Fe5Ga [P4/mmm], on the lattice of Fe5Si by PET-OMat-S (machine-learned potential) → Voigt–Reuss–Hill shear modulus 73.89 GPa, VRH Young's modulus 186.8 GPa, single-crystal elastic constant C11 163.0 GPa, single-crystal elastic constant C12 98.37 GPa, single-crystal elastic constant C13 118.7 GPa, single-crystal elastic constant C33 213.4 GPa
Ca2MgO3 [Immm, No. 71] by DFT-PBEsol → Voigt–Reuss–Hill shear modulus 83.96 GPa, VRH Young's modulus 205.4 GPa, isotropic Poisson ratio (VRH) 0.224, longitudinal sound velocity v_l (polycrystalline) 8.264 km/s, S-wave velocity of the polycrystalline material 4.931 km/s